DFT (r2SCAN) predicts that trigonal Ba₃InTe₂O₉ [P3̄m1] has a theoretical band gap of 0.00 eV.

DFT (r2SCAN) gives RhSe [R3m] a bulk resistivity times mean free path along the axis where the product is largest of 30.6 ×10⁻¹⁶ Ω m².

DFT (r2SCAN) predicts that triclinic Rb₂Li₂SiO₄ [P1̄] has a vibrational free energy F_vib at T = 50 K of 70 meV atom⁻¹, a vibrational free energy F_vib at T = 100 K of 67 meV atom⁻¹, a vibrational free energy F_vib at T = 200 K of 55 meV atom⁻¹, a vibrational free energy F_vib at T = 298 K of 36 meV atom⁻¹, a vibrational free energy F_vib at T = 600 K of -58 meV atom⁻¹ and a vibrational free energy F_vib at T = 1000 K of -237 meV atom⁻¹.

DFT (PBEsol) predicts that YScOSe2 [P4/nmm] has a C33 of 112.3 GPa, a C44 of 12.09 GPa, a Poisson's ratio νH in the Hill approximation of 0.333, a polycrystalline longitudinal sound velocity of 4.714 km s⁻¹, a transverse wave speed cT in a polycrystalline solid of 2.358 km s⁻¹ and a ΘD (elastic) of 290.0 K.

r2SCAN+rVV10 predicts that an orthorhombic CrSBr(001)/cubic InAs(110) junction has a work of separation of 0.18 J/m2, a shortest film–substrate distance of 3.61 Å and an interfacial dipole of 0.63 eV.

MS-B86bl predicts that Cd2Sn2SSe2Te [Pmm2] (remark: doubtful: it includes the strain energy of another functional's geometry) has a heat of formation of -0.32 eV/atom.

r2SCAN with HSE06 band edges predicts that a F vacancy in α-CaAlF₅ [C2/c] (8f site, fractional coordinates 0.22, 0.02, 0.61) has a (0/+) thermodynamic transition level above the valence band edge of 7.13 eV, a (0/+) thermodynamic transition level below the conduction band edge of 2.50 eV, a (-/0) thermodynamic transition level above the valence band edge of 8.16 eV and a (-/0) thermodynamic transition level below the conduction band edge of 1.48 eV.

r2SCAN+rVV10 predicts that monoclinic SrHg₂Cl₆ [C2/m] has a theoretical direct gap Eg^dir of 2.66 eV and a theoretical Eg (with SOC) of 2.56 eV.

HSE06+SOC gives the ZnS₀.₀₆₂₅Se₀.₀₆₂₅Te₀.₈₇₅–Zn₀.₃₇₅Cd₀.₆₂₅S₀.₃₇₅Te₀.₆₂₅ heterointerface, coherently strained to (110)-oriented Hg₀.₁₈₇₅Cd₀.₈₁₂₅Se a conduction band offset Ec(Zn₀.₃₇₅Cd₀.₆₂₅S₀.₃₇₅Te₀.₆₂₅) − Ec(ZnS₀.₀₆₂₅Se₀.₀₆₂₅Te₀.₈₇₅) of -0.586 eV, a valence band offset Ev(ZnS₀.₀₆₂₅Se₀.₀₆₂₅Te₀.₈₇₅) − Ev(Zn₀.₃₇₅Cd₀.₆₂₅S₀.₃₇₅Te₀.₆₂₅) of 0.249 eV, a theoretical band gap Eg of ZnS₀.₀₆₂₅Se₀.₀₆₂₅Te₀.₈₇₅ of 1.695 eV and a theoretical band gap Eg of Zn₀.₃₇₅Cd₀.₆₂₅S₀.₃₇₅Te₀.₆₂₅ of 1.358 eV.

r2SCAN+SOC gives tetragonal Zr₅Mn₄Ni [P4/mmm] a mL(Ni) with spins along the c direction of 0.020 Bohr magnetons and a Ni orbital magnetic moment (spin quantization axis along a) of 0.027 Bohr magnetons.

DFT (r2SCAN) predicts that Hf2TaIn [P4/mmm] has a heat of formation of -0.14 eV/atom.

DFT (r2SCAN) predicts that SnGe5Si2 [Cmm2] (+1.5% biaxial strain in the (001) plane) has a largest Ge–ligand distance in the first coordination shell of 2.595 Å and a relative change in the (001) interplanar spacing of -1.107 %.